DFT results

DFT (r2SCAN) run on UWB4 [Cmmm] (remark: without LO-TO splitting) finished: highest zone-center phonon frequency = 859 cm-1
DFT (r2SCAN) run on CaMnOSe [Cmc21] finished: bulk modulus = 65 GPa